## RuVP<sub>2</sub> (Pmc2<sub>1</sub>, No. 26)
DFT (r2SCAN) results
V 3d PDOS per atom integrated over occupied states: 4.0
DOS-weighted average of E − E<sub>F</sub> over occupied V 3d states: -2.27 eV
Ru 4d PDOS per atom integrated over occupied states: 7.3
DOS-weighted average of E − E<sub>F</sub> over occupied Ru 4d states: -3.33 eV
P 3p PDOS per atom integrated over occupied states: 3.5
DOS-weighted average of E − E<sub>F</sub> over occupied P 3p states: -4.72 eV

## GaInBa (C2/m, No. 12), (010) face, outermost layer GaInBa, subsurface GaInBa
DFT (r2SCAN) results
workfunction: 3.07 eV

## Ru<sub>2</sub>Y<sub>5</sub>O<sub>12</sub> (C2/m, No. 12), at 300 K
DFT (r2SCAN) results
a-axis κ<sub>ph</sub> within one 100 nm crystallite: 5.2 W/m·K
intragrain lattice thermal conductivity along b for a grain size of 100 nm: 8.3 W/m·K
c-axis κ<sub>ph</sub> within one 100 nm crystallite: 4.5 W/m·K

## IrGa (C2/m)
DFT (r2SCAN) results
imaginary part of the interband dielectric function at 3 eV: 12
imaginary part of the interband dielectric function at 5 eV: 9.3

## Ga<sub>4</sub>BSb<sub>5</sub> (I-4, No. 82)
PET-MAD-S 1.6 (machine-learned potential) results
wavenumber of the lowest-lying optical phonon at the Brillouin zone centre (negative if imaginary): 78.21 cm-1
lattice thermal conductivity at 300 K, averaged over x, y and z: 29.20 W/m·K
κ<sub>lat</sub> ⊥ c at 300 K: 29.86 W/m·K
c-axis lattice thermal conductivity at 300 K: 27.88 W/m·K
κ<sub>l</sub>,avg (300 K, no isotope scattering): 29.65 W/m·K

## LaRu2AlC (Cmcm)
DFT (r2SCAN) results
unscreened plasma energy of the conduction electrons: 3.56 eV
minimum Drude plasma frequency over polarization directions: 2.50 eV
energy of the lowest plasmon mode: 15.09 eV
−Re(ε)/Im(ε) at a wavelength of 633 nm: 0.04
opaque-surface solar absorptance α<sub>sol</sub>: 43 %
VLT (10 nm film): 26 %

## Ba<sub>2</sub>PN<sub>3</sub> (P-1, No. 2), at 300 K
DFT (r2SCAN) results
a-axis κ<sub>ph</sub> within one 100 nm crystallite: 1.2 W/m·K
intragrain lattice thermal conductivity along b for a grain size of 100 nm: 1.5 W/m·K
c-axis κ<sub>ph</sub> within one 100 nm crystallite: 1.5 W/m·K

## zirconium orthosilicate (ZrSiO<sub>4</sub>) (Cmcm, No. 63)
hybrid DFT (HSE06) results
calculated min. direct gap: 4.88 eV

## NiAl(110) bonded to RuSi(110) (caesium chloride structure)
r²SCAN+rVV10 results
work of separation (WoS): 3.49 J m-2
work of adhesion (lesser of the work of separation and twice the metal surface energy): 3.49 J m-2
equilibrium wetting angle θ<sub>eq</sub>: 42 degrees
separation between the metal and substrate slabs: 1.94 Å

## ZrPdAl (Pnma)
DFT (r2SCAN) results
average Bader charge of Zr: 1.41 e
average Bader charge of Pd: -2.27 e
average Bader charge of Al: 0.86 e

## GdSbO<sub>2</sub>Br<sub>2</sub> (P4mm, No. 99)
r²SCAN+rVV10 results
in-plane electron effective mass m*<sub>ab</sub>: 0.26 m₀
electron effective mass along c: 0.48 m₀

## NiCsO<sub>2</sub> (C2/m, No. 12)
r²SCAN+U results
electron effective mass along a direction 12° from the reciprocal axis c*: 4.4 m₀
m<sub>e</sub>*[010]: 18 m₀
conduction-band effective mass at 12° from the a axis: 23 m₀